formula & space group & method & single-axis rms displacement u$_{rms}$ (Ba, 298 K) [Å] & single-axis rms displacement u$_{rms}$ (In, 298 K) [Å] & single-axis rms displacement u$_{rms}$ (Ga, 298 K) [Å] & single-axis rms displacement u$_{rms}$ (F, 298 K) [Å] \\
\hline
BaInGaF6 & P3m1 & r2SCAN & 0.118 & 0.144 & 0.098 & 0.139 \\